ZrO2 [C2/m] | PET-MAD-S 1.6 (machine-learned potential) | unit-cell volume (18 atoms) 268.6 Å³